DFT results

When V8MoWAl2 in I4/mmm is calculated with r2SCAN+SOC, the formation energy is -0.1 eV per atom.
We ran r2SCAN meta-GGA on Nb5MnAu4 in P4/mmm and found that its calculated band gap is 0.0 eV.
When KSbTeSe in P3m1 is calculated with r2SCAN+rVV10, the distance to the next valence band is 0.68 eV.
We ran r2SCAN+rVV10 on CsNaSb in I4/mmm and found that its states at Fermi level with spin-orbit coupling is 0.013 per eV per atom.
We ran SCAN on K3CdB5O10 in P21/c and found that its calculated least direct gap is 4.49 eV.
We ran r2SCAN meta-GGA on Ba2SrWN4 in Pmn21 and found that its energy above hull is 112 meV/atom, its cohesive energy is 5.19 eV/atom, its density is 5.83 g/cm³ and its formation energy with spin-orbit coupling is -1.056 eV/atom.
We ran r2SCAN with HSE06's opening on amorphous SiO2/largely crystalline HfO2 with a layer of Ge oxide (remark: a learned potential made the glass) and found that its calculated slab gap is 4.738 eV.
We ran r2SCAN+rVV10 shifted to the HSE06 gap on K2ZnGeS4 in I-4 and found that its refractive index at 589 nm (across c) is 2.26 and its refractive index at 589 nm (along c) is 2.12.
We ran r2SCAN+rVV10 on HfSe5 in Cmcm and found that its bulk modulus is 31 GPa.
When BiMg2GaO6 in R3 is calculated with HSE06 hybrid DFT, the calculated least direct gap is 2.81 eV, the calculated band gap with spin-orbit coupling is 2.73 eV and the calculated least direct gap with spin-orbit coupling is 2.83 eV.
When LaRhAl4Si2 in P4/mmm is calculated with mBEEF, the density of states within about 0.2 eV of the Fermi level is 0.289 states/eV per atom.
We ran PBEsol + spin-orbit coupling on Ni2PdSb6 in P-31m and found that its electron phonon coupling lambda is 0.25, its three lowest branches share of lambda is 28 %, its superconducting temperature is 0.00 K, its superconducting temperature anisotropic is 0.00 K, its Sommerfeld coefficient with phonon enhancement is 10 mJ/(K² mol of formula units) and its states of both spins at Fermi level is 0.38 per eV per atom.